Calculated properties

* K2TiWN4 (I-4, no. 82): MS-PBEl volume of the unit cell (16 atoms) 288.9 Å³, volume per atom 18.05 Å³
* BeP2 (C2/c, no. 15): r²SCAN cell volume 757.9 Å³, number of atoms in the cell 48, volume per atom 15.79 Å³